Computed values

formula & space group & system & theory & remark & result \\
\hline
Hf$_2$ZrNiPd$_3$As$_4$ & #6 & - & r²SCAN & - & states at the Fermi level per eV per atom of its element (Hf 5d) 0.13; states at the Fermi level per eV per atom of its element (Zr 4d) 0.16; states at the Fermi level per eV per atom of its element (Ni 3d) 0.11; states at the Fermi level per eV per atom of its element (Pd 4d) 0.058; states at the Fermi level per eV per atom of its element (As 4s) 0.003; states at the Fermi level per eV per atom of its element (As 4p) 0.058 \\
PdGeO$_4$ & #12 & hole self-trapping & r2SCAN+rVV10 & - & trapping energy 0.07 eV; level above valence band 0.52 eV; distortion energy 0.45 eV \\
SrFeBi$_2$O$_6$ & #146 & - & PET-OMat-S (machine-learned potential) & - & lowest optical phonon at the zone centre (negative if imaginary) 94.36 cm⁻¹ \\
Rb2NaTmCl6 & Fm-3m & - & r2SCAN+rVV10 & 4f levels left out & energy above hull 11 meV/atom; density 3.34 g/cm³ \\